Calculated properties

Ga3AsS3 (space group Cc) by the study of doping limits (r2SCAN+rVV10, against HSE06's band edges) -> Fermi-level limit for hole doping, measured upward from the top of the valence band 0.66 eV, n-type doping limit below the conduction band minimum 0.70 eV, min(n-type doping limit below CBM, p-type doping limit above VBM) 0.66 eV
pre-perovskite PbTiO3 (space group I4/m) by the study of doping limits (r2SCAN, against HSE06's band edges) -> Fermi-level limit for hole doping, measured upward from the top of the valence band 0.88 eV, n-type doping limit below the conduction band minimum 0.34 eV